Formula; Space group; Method; Result
tetragonal C10H6Cl6HgN2; P-4b2, no. 117; r²SCAN+rVV10; "n(H 1s) per atom summed over filled states 0.7; occupied H 1s band center relative to the valence band maximum -6.08 eV; n(Cl 3p) per atom summed over filled states 5.2; occupied Cl 3p band center relative to the valence band maximum -2.41 eV"
double perovskite LiSr2ReO6; Fm-3m, no. 225; r²SCAN; "n(Re 5d) per atom summed over filled states 3.8; occupied Re 5d band center relative to the valence band maximum -5.05 eV; n(O 2p) per atom summed over filled states 5.0; occupied O 2p band center relative to the valence band maximum -2.19 eV"
Cs2BaInBi2; Pmc21; r²SCAN+rVV10; "n(In 5p) per atom summed over filled states 1.9; n(Bi 6s) per atom summed over filled states 1.8; E_F-referenced center of mass of the occupied Bi 6s partial DOS -10.66 eV; n(Bi 6p) per atom summed over filled states 4.2; E_F-referenced center of mass of the occupied Bi 6p partial DOS -1.96 eV"
monoclinic YbThGe2O7; C2, no. 5; r²SCAN; "n(O 2p) per atom summed over filled states 4.7; E_F-referenced center of mass of the occupied O 2p partial DOS -6.55 eV"
orthorhombic Sr3Ga3Al2; Pnma, no. 62; r²SCAN; "n(Ga 4s) per atom summed over filled states 1.3; E_F-referenced center of mass of the occupied Ga 4s partial DOS -6.01 eV; n(Ga 4p) per atom summed over filled states 2.7; E_F-referenced center of mass of the occupied Ga 4p partial DOS -1.77 eV; n(Al 3p) per atom summed over filled states 2.4; E_F-referenced center of mass of the occupied Al 3p partial DOS -2.74 eV"
orthorhombic Ag2AsSe2S; Cmc21, no. 36; r²SCAN+rVV10; "n(Ag 4d) per atom summed over filled states 9.8; E_F-referenced center of mass of the occupied Ag 4d partial DOS -3.58 eV; n(As 4s) per atom summed over filled states 1.7; E_F-referenced center of mass of the occupied As 4s partial DOS -11.57 eV; n(As 4p) per atom summed over filled states 2.8; n(Se 4p) per atom summed over filled states 4.6"
BaTeO4; P21/c; r²SCAN; "n(O 2p) per atom summed over filled states 5.1; occupied O 2p band center relative to the valence band maximum -2.11 eV"
orthorhombic InGa5; Cmmm, no. 65; r²SCAN; "n(Ga 4p) per atom summed over filled states 1.8; E_F-referenced center of mass of the occupied Ga 4p partial DOS -4.15 eV"
rhombohedral Ti2Se3; R-3c, no. 167; r²SCAN; "n(Ti 3d) per atom summed over filled states 2.8; E_F-referenced center of mass of the occupied Ti 3d partial DOS -2.43 eV; n(Se 4p) per atom summed over filled states 4.6; E_F-referenced center of mass of the occupied Se 4p partial DOS -3.59 eV"
trigonal Sc3Ni8Bi; P3m1, no. 156; r²SCAN; "n(Sc 3d) per atom summed over filled states 1.9; E_F-referenced center of mass of the occupied Sc 3d partial DOS -2.42 eV; n(Ni 3d) per atom summed over filled states 8.9; E_F-referenced center of mass of the occupied Ni 3d partial DOS -2.01 eV; n(Bi 6s) per atom summed over filled states 1.7; E_F-referenced center of mass of the occupied Bi 6s partial DOS -12.03 eV"
monoclinic PaOI3; C2/m, no. 12; r²SCAN+rVV10; "n(Pa 6d) per atom summed over filled states 2.2; occupied Pa 6d band center relative to the valence band maximum -3.91 eV; n(Pa 5f) per atom summed over filled states 1.6; occupied Pa 5f band center relative to the valence band maximum -2.13 eV; n(O 2p) per atom summed over filled states 4.5; occupied O 2p band center relative to the valence band maximum -4.80 eV"
Ti3NiBi; P21/m; r²SCAN; "n(Bi 6p) per atom summed over filled states 3.9; E_F-referenced center of mass of the occupied Bi 6p partial DOS -3.49 eV"